Calculated properties

* ZrOSe (P4/nmm): LDA volume 14 Å³/atom
* CsSbClF3 (I-42m): r2SCAN average QTAIM charge of Cs 0.92 e, average QTAIM charge of Sb 2.13 e, average QTAIM charge of Cl -0.74 e, average QTAIM charge of F -0.77 e
* Cs2K2CdSb2 (R-3m): r2SCAN+rVV10 occupation n_5s per Sb atom 1.8, centroid of the occupied Sb 5s PDOS (E_VBM = 0) -7.81 eV, occupation n_5p per Sb atom 4.6, centroid of the occupied Sb 5p PDOS (E_VBM = 0) -0.76 eV
* K2CuTaSe4 (Fddd): r2SCAN+rVV10 average QTAIM atomic volume of K 22.6 Å³, average QTAIM atomic volume of Cu 15.0 Å³, average QTAIM atomic volume of Ta 15.6 Å³, average QTAIM atomic volume of Se 38.0 Å³
* CaN2F2 (C2/m): r2SCAN+rVV10 (remark: has imaginary modes) minimum phonon frequency (negative if imaginary) -27 cm⁻¹, phonon cutoff frequency 2408 cm⁻¹
* NiSe (R-3m), on the lattice of NiTe: r2SCAN+rVV10 softest optical mode frequency at q = 0 (negative if unstable) 89.28 cm⁻¹
* Ra6PuO8 (Fm-3m): r2SCAN+U EFG tensor eigenvalue Vzz for Ra 36.8 ×10²¹ V/m², EFG asymmetry parameter η at the Ra site 0.73
* perovskite RbMnF3 (Pm-3m), evaluated at temperature T = 300 K: r2SCAN+U third- to second-order force ratio F3/F2 in percent at classical thermal displacements 26, 4ph percentage of the scattering rate of heat-carrying modes 21, off-diagonal contribution to lattice thermal conductivity in percent 11
* C10H20Br2GeS4 (P2/c): r2SCAN+rVV10 volume 11 Å³/atom
* Sc2InN3 (Immm), under 10 GPa: GLLB-SC computed band-gap energy 2.7 eV
* ZnO(0001)A/InGaO3(0001) junction: r2SCAN+rVV10 with HSE06 band edges valence band offset of ZnO with respect to InGaO3 0.67 eV, conduction band offset of ZnO with respect to InGaO3 -0.10 eV
* CrPd6Cu2 (C2/m): r2SCAN average QTAIM atomic volume of Cr 10.5 Å³, average QTAIM atomic volume of Pd 15.6 Å³, average QTAIM atomic volume of Cu 11.5 Å³
* Tb4Co3Ga16 (P4/mmm): r2SCAN optical dielectric constant (real part, 633 nm) 5.6, Im(ε) at 633 nm 31
* MgReO3 (P-1), (1-10) face: r2SCAN surface formation energy 1.4 J m-2
* ordered Hf0.75Zr0.25O2 (P1), Zr self-interstitial (Zr_i): r2SCAN with HSE06 band edges (remark: further charges may be stable) unpaired electron count at charge +4 0.00, unpaired electron count at charge +3 1, unpaired electron count at charge +1 1, unpaired electron count at charge 0 0.00
* Ba2MgP2 (Cmc2_1), neutral vacancy on the P sublattice (VP), Wyckoff position 4a at (0, 0.45, 0.81), P-rich limit: r2SCAN+rVV10 E_form 3.7 eV
* Au2CuSi (Imm2): r2SCAN (ρλ)_max (worst transport axis) 21.2 ×10⁻¹⁶ Ω m²
* Ge2TeSe (R3m): HSE06 + spin-orbit coupling intrinsic σ/τ at 300 K 0.0099 ×10¹⁸ per Ω m s, intrinsic σ/τ at 600 K 0.47 ×10¹⁸ per Ω m s, intrinsic σ/τ at 900 K 2.1 ×10¹⁸ per Ω m s
* Zn2GaV3O8 (R-3): r2SCAN + spin-orbit coupling orbital moment per V atom (M ∥ c) -0.028 μ_B, V orbital moment for magnetization along the a axis -0.026 μ_B
* Cs3LiNp3S8 (R-3m): r2SCAN+rVV10 ΔE to next VB (same spin) 0.00 eV
* Pd9Cu2Sb (P4/mmm): r2SCAN DOS at EF with SOC 0.77 per eV per atom
* Au4InBi2Sb (I4/mmm): r2SCAN+rVV10 Sb 5p partial density of states at the Fermi level per eV per Sb atom 0.65
* Ga2SiS (R3m): r2SCAN volume 22 Å³/atom
* Sr2Bi2O5 (P2_1/m), electrons as charge carriers: HSE06 + spin-orbit coupling absolute Seebeck coefficient S(T = 300 K) at doping level N = 1e+18 cm⁻³ -585 μV K⁻¹, absolute Seebeck coefficient S(T = 300 K) at doping level N = 1e+19 cm⁻³ -388 μV K⁻¹, absolute Seebeck coefficient S(T = 300 K) at doping level N = 1e+20 cm⁻³ -203 μV K⁻¹, absolute Seebeck coefficient S(T = 300 K) at doping level N = 1e+21 cm⁻³ -55 μV K⁻¹